Computed values

Calculations on Si₂GeO₆ [C222, orthorhombic] with MACE-MPA-0 (machine-learned potential) yield a unit cell volume (18 atoms) of 267.0 Å³.
Calculations on Sc₄IrPt₂Zn [R3̄m, rhombohedral] with PET-OMAD-S (machine-learned potential) yield a unit cell volume (hexagonal axes, Z = 3) of 411.1 Å³.
With HSE06, we obtain for niobium pentabromide [P1̄, triclinic] a unit cell volume of 478.0 Å³ and a number of atoms in the cell of 12.
Calculations on Fe₃CoNi₈ [Pmmm, orthorhombic] with MACE-MPA-0 (machine-learned potential) yield a unit cell volume of 134.2 Å³ and a number of atoms in the cell of 12.